- Y2InSn3 (Cmmm): optB86b-vdW unit cell volume 305.5 Å³, number of formula units Z 2, volume per atom 25.46 Å³
- Zn2TaN3 (P-3m1): HSE06+D3 unit cell volume 68.04 Å³, number of formula units Z 1
- Y3PdIn5 (P-62m): PBEsol+U unit cell volume 209.5 Å³, number of atoms in the cell 9
- Ir4Fe (R-3m): N12 unit cell volume (hexagonal axes) 203.8 Å³, number of formula units Z 3
- RbAuSiH6 (P1): r2SCAN meta-GGA unit cell volume (9 atoms) 141.4 Å³
- rock salt HfC: SCAN unit cell volume (Z = 4) 98.24 Å³
- Rb2MgI4 (I4/mmm): r2SCAN meta-GGA unit cell volume 616.1 Å³, number of formula units Z 2, volume per atom 44.00 Å³
- GaAl3As2P2 (Pm): LAK unit cell volume 177.4 Å³, number of atoms in the cell 8
- AuCl3 (P21/c): BLYP (remark: it relaxed far from the starting structure) unit cell volume 1610 Å³, number of atoms in the cell 16
- GaAlNP (Pmm2): PET-MAD-S 1.6 (machine-learned potential) unit cell volume 60.36 Å³, number of atoms in the cell 4
- RbLiO (P4/nmm): HSE06+D3 unit cell volume 82.80 Å³, number of formula units Z 2
- ZnIn2SnP4 (Pmm2): PET-OMat-S (machine-learned potential) unit cell volume (8 atoms) 199.2 Å³, volume per atom 24.89 Å³
- RbAgSe (P4/nmm): PET-MAD-S 1.6 (machine-learned potential) unit cell volume 169.6 Å³, number of formula units Z 2
- MnRuOs (Amm2): DFT (PBE) unit cell volume (12 atoms) 157.7 Å³
- Al3Hf2C2N3 (Imm2): r2SCAN meta-GGA unit cell volume 205.4 Å³, number of atoms in the cell 20
- CaRuC (P4/nmm): AM05 unit cell volume (Z = 2) 111.3 Å³
- ScIrAs (P-62m): PET-MAD-S 1.6 (machine-learned potential) unit cell volume 147.5 Å³, number of atoms in the cell 9, volume per atom 16.39 Å³
- La2SeH4 (R-3m): vdW-DF-C09 unit cell volume (hexagonal axes) 314.2 Å³, number of atoms in the cell 21
- V12AuGa3 (Pmmm): DFT (PBEsol) unit cell volume 213.6 Å³, number of atoms in the cell 16
- NaCu3ZrTe2S2 (Cmm2): DFT-LDA unit cell volume 396.6 Å³, number of atoms in the cell 18
- TlAsI4 (Cmmm): DFT (PBEsol) unit cell volume (Z = 2) 486.4 Å³
- CaLa2Si2S2 (R-3m): r2SCAN meta-GGA unit cell volume (hexagonal axes) 980.7 Å³, number of atoms in the cell 42, volume per atom 23.35 Å³
- C9H6Br3N (P-1): r2SCAN+rVV10 unit cell volume 482.6 Å³, number of formula units Z 2
- B2 VRu (Pm-3m): rSCAN unit cell volume (Z = 1) 26.63 Å³